{"compound": "ZrV2O5", "space_group": "Pnma", "method": "r²SCAN+U", "unit cell volume (Z = 4) [Å³]": 329.6, "volume per atom [Å³]": 10.30}
{"compound": "V2CuAl intermetallic", "space_group": "P4/mmm", "method": "HISS", "cell volume [Å³]": 51.77, "number of formula units Z": 1}
{"compound": "lithium antimonide (Li3Sb)", "space_group": "Immm", "method": "r²SCAN+SOC", "cell volume (Z = 2) [Å³]": 140.1}
{"compound": "nickel cobalt molybdenum sulfide (NiCoMoS4)", "space_group": "Pmmn", "method": "r²SCAN+rVV10", "unit cell volume [Å³]": 865.2, "number of formula units Z": 8}
{"compound": "hafnium zirconium selenide (Hf3ZrSe8)", "space_group": "P2/m", "method": "PET-OMAD-S+D3(BJ) (machine-learned potential)", "conventional cell volume (12 atoms) [Å³]": 270.6}
{"compound": "AgAu4PbSn2 intermetallic", "space_group": "Pmm2", "method": "SG4", "unit-cell volume (Z = 1) [Å³]": 165.8}
{"compound": "W2ZnO4", "space_group": "Fd-3m", "method": "HSE06", "unit cell volume (Z = 8) [Å³]": 614.8}
{"compound": "Ba3Si5", "space_group": "P-62m", "method": "HSE06", "volume of the unit cell (8 atoms) [Å³]": 226.8}
{"compound": "ZrTiS4Br4", "space_group": "C2", "method": "BEEF-vdW", "unit cell volume (20 atoms) [Å³]": 556.5}
{"compound": "Bi4Se4IBr3", "space_group": "Pm", "method": "MS2", "remark": "doubtful: it relaxed to a cell whose proportions differ from the given one's by over 8%", "unit cell volume (12 atoms) [Å³]": 387.7}
{"compound": "Ti2AlO", "space_group": "P63/mmc", "method": "GAM", "unit cell volume (Z = 2) [Å³]": 103.6}
{"compound": "Ni4SbAs3", "space_group": "P21/m", "method": "r2SCAN", "unit cell volume [Å³]": 715.2, "number of formula units Z": 6, "volume per atom [Å³]": 14.90}
{"compound": "sodium radium americium oxide (NaRa2AmO6)", "space_group": "Fm-3m", "method": "r2SCAN", "conventional cell volume (40 atoms) [Å³]": 640.0, "volume per atom [Å³]": 16.00}
{"compound": "tetragonal BaTiO3", "space_group": "P4mm", "method": "r²SCAN+rVV10", "unit cell volume (5 atoms) [Å³]": 64.00}
{"compound": "barium zirconium oxide (BaZrO3)", "space_group": "I4/mcm", "method": "PBEsol", "unit cell volume (20 atoms) [Å³]": 292.8, "volume per atom [Å³]": 14.64}
{"compound": "VNi2Pd4Pt3 intermetallic", "space_group": "Pm", "method": "r2SCAN", "unit cell volume (10 atoms) [Å³]": 140.9, "volume per atom [Å³]": 14.09}